DFT results

PrPt [Cmcm] | DFT (r2SCAN) | C44 38.0 GPa | C55 39.1 GPa | C66 24.1 GPa
CsKSiSe₃ [C2/m] | r2SCAN+rVV10 | energy spacing of the two uppermost valence bands 0.00 eV
NaSmSe₂ [R3̄m] | r2SCAN+rVV10 | mean atomic volume 26.1 Å³ per atom
WCr₂PtC [P4/mmm], +1% biaxial strain in the (001) plane | rMGGAC | calculated band gap Eg 0.00 eV
Cs₄NaCuO₂Se [P4/mmm] | r2SCAN+rVV10 | distance to the convex hull 66 meV per atom | cohesive energy per atom 3.06 eV atom⁻¹ | density 4.19 g/cm^3
CaCu2F9 [P321], (01-11) surface, ending in F over 3 F, from the bulk band edges | hybrid DFT (HSE06) (remark: The work function lies outside the usual range, so it may be wrong; The electron affinity lies outside the usual range, so it may be wrong) | surface electron affinity χ 8.70 eV
MgZnSSe [P63mc] | DFT (r2SCAN) | median energy of optical excitations 6.729 eV
GdCd3 [P63/mmc] | DFT (r2SCAN) | modulus of rigidity (G) 17.5 GPa | modulus of elasticity 48.0 GPa | Poisson ratio 0.37 | density 8.68 g/cm^3 | bulk modulus 60.8 GPa | universal anisotropy index (5G_V/GR + KV/KR − 6) 2.2
CuMo₀.₃₇₅W₀.₆₂₅O₄ [P1̄], random solid solution | DFT (r2SCAN) | mean atomic volume 11.1 Å³ per atom
Hf₂ZrNiPd₃As₄ [Pm] | r2SCAN with spin–orbit coupling (remark: The undoped crystal's own electrons and holes change the coefficient by 10 μV/K or more up to 10²⁰ per cm³ at 300 K, up to 10²¹ at 600 K and up to 10²¹ at 900 K, and the second set's often at heavier doping and lower temperature too. Those values, of which some even have their sign reversed, hang on the overlap, and on giving electrons and holes the same relaxation time. r2SCAN can close a real gap. HSE06 gives these bands no gap) | Seebeck coefficient S (undoped, DOS scattering, 300 K) 5 μV K⁻¹ | Seebeck coefficient S (undoped, DOS scattering, 600 K) 4 μV K⁻¹ | Seebeck coefficient S (undoped, DOS scattering, 900 K) 7 μV K⁻¹
ScCo₃Si₂ [C2/m] | DFT (r2SCAN) | plasma frequency 2.01 eV | rms band velocity at the Fermi level 2.20 ×10⁵ m/s | product of electrical resistivity ρ and carrier mean free path λ 28.7 ×10⁻¹⁶ Ω m² | minimum plasma energy ħω_p 1.49 eV | maximum plasma energy ħω_p 2.64 eV | resistivity scaling figure of merit ρλ for the best axis 17.0 ×10⁻¹⁶ Ω m²
SnH₆C₂OSF₂ [P1̄], 119Sn Mössbauer spectroscopy | r2SCAN+rVV10 | Sn IS vs. CaSnO₃ or SnO₂ 3.20 mm/s | quadrupole splitting (QS) at the Sn site 2.22 mm/s | EFG tensor eigenvalue Vzz for Sn -26.7 ×10²¹ V/m² | asymmetry parameter η of the Sn EFG tensor 0.07